r²SCAN gives LiAg2VO4 (space group Cmce) a net spin moment of 0.00 μB per atom. rev-vdW-DF2 gives hexagonal Pd₂Si a net spin moment of 0.00 μB per atom.